Simulation summary

monoclinic Au2Mg (space group C2/m) / r²SCAN / plasma frequency: 7.53 eV / rms Fermi velocity: 11.5 ×10⁵ m/s / resistivity times mean free path: 10.3 ×10⁻¹⁶ Ω m² / lowest plasma frequency: 6.95 eV / highest plasma frequency: 8.12 eV / resistivity times mean free path along best axis: 9.10 ×10⁻¹⁶ Ω m²
AgBiSbS4 (space group Imma) / r2SCAN+rVV10 / shear modulus: 14.5 GPa / Young's modulus: 40.5 GPa / Poisson ratio: 0.39 / density: 5.46 g/cm³ / hydrostatic bulk modulus: 62.8 GPa / universal anisotropy index: 0.70
ZnBeGe2N4 (space group I-4), O on N's site, in equilibrium with the phases into which the crystal would decompose / r2SCAN with HSE06 band edges / formation energy with Fermi level at valence band top (charge +1): -0.48 eV / formation energy with Fermi level at valence band top (charge -1): 5.96 eV
tetragonal Mg2Cs3Cl7 (space group I4/mmm) / r2SCAN+rVV10 / nearest neighbours (Mg–Cl): 2.48 Å / nearest neighbours (Cs–Cl): 3.47 Å